DFT results

formula  symmetry  theory  r2SCAN gap with the coupling [eV]
HgBr  I4/mmm, #139  r2SCAN+SOC  2.18
PbHgF6  R-3, #148  r2SCAN+SOC  1.78